First-principles data

r2SCAN meta-GGA run on orthorhombic CuNi₃La₃ in Cmcm finished: single-crystal elastic constant C11 = 106 GPa, single-crystal elastic constant C12 = 67.5 GPa, single-crystal elastic constant C13 = 61.9 GPa, single-crystal elastic constant C22 = 83.9 GPa, single-crystal elastic constant C23 = 69.8 GPa, single-crystal elastic constant C33 = 78.9 GPa